Computed values

Li$_{4}$OI$_{2}$ (space group I4/mmm, tetragonal) (on the lattice of Li4OBr2) was studied in r2SCAN+D3(BJ)-ATM, where its lowest optical phonon at the zone centre (negative if imaginary) equals 92.63 cm⁻¹, its mean electronic relative permittivity equals 4.372, its long-wavelength refractive index (mean over directions) equals 2.091 and its birefringence (extraordinary less ordinary index) equals -0.004.
NaNbO$_{2}$ (space group P6$_{3}$/mmc, hexagonal) was studied in DFT (r2SCAN), where its density equals 5.65 g/cm³, its energy above competing phases equals -90 meV/atom and its cohesive energy equals 5.76 eV/atom.
CoNiAs (space group P4/nmm) was studied in DFT (r2SCAN), where its unscreened plasma energy of free electrons equals 2.43 eV, its lowest plasmon equals 19.29 eV, its plasmonic quality −ε1/ε2 at 633 nm equals 0.10, its sunlight absorbed by an opaque piece equals 43 %, its daylight through a 10 nm film equals 24 % and its mean interband ε2 from 800 to 2500 nm equals 40.
Within DFT (r2SCAN), Sc4Pt3Cu (space group Pm) is found to have a states at Fermi level with spin-orbit coupling of 0.55 per eV per atom and a cohesive energy with spin-orbit coupling of 5.48 eV/atom.